## F6NaRbSn (Pbcn)
r2SCAN results
average Bader volume of Rb: 26.5 Å^3
average Bader volume of Na: 8.0 Å^3
average Bader volume of Sn: 9.3 Å^3
average Bader volume of F: 16.6 Å^3

## C17H16O3 (P2_1)
r2SCAN+rVV10 results
average Bader volume of C: 10.2 Å^3
average Bader volume of H: 6.2 Å^3
average Bader volume of O: 15.9 Å^3

## ordered Sr0.75Ca0.25Te (Cmmm)
r2SCAN+rVV10 results
average Bader volume of Sr: 20.4 Å^3
average Bader volume of Ca: 15.4 Å^3
average Bader volume of Te: 52.4 Å^3

## C17H14O8 (P-1)
r2SCAN+rVV10 results
average Bader volume of C: 8.6 Å^3
average Bader volume of H: 5.9 Å^3
average Bader volume of O: 15.3 Å^3

## BaSrGa (I4mm)
r2SCAN+rVV10 results
average Bader volume of Ba: 39.1 Å^3
average Bader volume of Sr: 30.7 Å^3
average Bader volume of Ga: 48.8 Å^3

## bismuth nickel oxide (R-3)
r2SCAN+U results
average Bader volume of Bi: 15.8 Å^3
average Bader volume of Ni: 9.3 Å^3
average Bader volume of O: 12.6 Å^3

## Cu2F8KSn (P-1)
r2SCAN+U results
average Bader volume of K: 19.6 Å^3
average Bader volume of Cu: 12.7 Å^3
average Bader volume of Sn: 9.3 Å^3
average Bader volume of F: 15.3 Å^3

## A15 Cr3Ir
r2SCAN results
average Bader volume of Cr: 10.6 Å^3
average Bader volume of Ir: 20.6 Å^3

## Au3In (P63/mmc)
r2SCAN results
average Bader volume of Au: 19.5 Å^3
average Bader volume of In: 15.4 Å^3

## LiCmO2 (P2_1/c)
r2SCAN results
average Bader volume of Li: 3.0 Å^3
mean Bader volume per curium atom: 16.9 Å^3
average Bader volume of O: 14.2 Å^3

## SrLaMnFeO6 (Cm)
r2SCAN+U results
average Bader volume of Sr: 15.0 Å^3
average Bader volume of La: 17.3 Å^3
average Bader volume of Mn: 6.6 Å^3
average Bader volume of Fe: 7.0 Å^3
average Bader volume of O: 11.7 Å^3

## CrNiO6Te (P-31c)
r2SCAN+U results
average Bader volume of Ni: 9.3 Å^3
average Bader volume of Cr: 6.7 Å^3
average Bader volume of Te: 8.5 Å^3
average Bader volume of O: 11.8 Å^3

## Mn2Pd8Zn (C2/m)
r2SCAN results
average Bader volume of Mn: 10.9 Å^3
average Bader volume of Pd: 16.1 Å^3
average Bader volume of Zn: 11.4 Å^3

## LaRuIrGe2 (I-4m2)
r2SCAN results
average Bader volume of La: 20.9 Å^3
average Bader volume of Ru: 18.5 Å^3
average Bader volume of Ir: 21.4 Å^3
average Bader volume of Ge: 16.5 Å^3

## Cl6CuOs (C2/m)
r2SCAN+U+rVV10 results
average Bader volume of Cu: 11.2 Å^3
average Bader volume of Os: 13.9 Å^3
average Bader volume of Cl: 26.2 Å^3

## FeIn2NiRh4 (P4/mmm)
r2SCAN results
average Bader volume of Fe: 10.8 Å^3
average Bader volume of Ni: 11.6 Å^3
average Bader volume of Rh: 16.9 Å^3
average Bader volume of In: 13.8 Å^3